Computed values

| formula | space group | theory | result |
|---|---|---|---|
| Ti3CBi | Pm-3m | r2SCAN+rVV10 | volume 15.7 Å³/atom |
| La₂RhPt₃Sb₄ | P-4m2, No. 115 | r²SCAN | field gradient Vzz (La) 1.21 ×10²¹ V/m²; quadrupole coupling size (La) 6.04 MHz; highest NQR line (La) 1.28 MHz; field gradient Vzz (Rh) -3.17 ×10²¹ V/m²; field gradient's asymmetry (Rh) 0.00 |
| Ba₂ZnAl₄Si₃ | P-4m2, No. 115 | r²SCAN | states at the Fermi level per eV per atom of its element (Ba 5d) 0.27; states at the Fermi level per eV per atom of its element (Zn 3d) 0.007; states at the Fermi level per eV per atom of its element (Al 3p) 0.21; states at the Fermi level per eV per atom of its element (Si 3p) 0.11 |
| KMgPdCl₆ | C2, No. 5 | r2SCAN+rVV10 | hole mass (along a) 4.7 m_e; hole mass (along b) 17 m_e |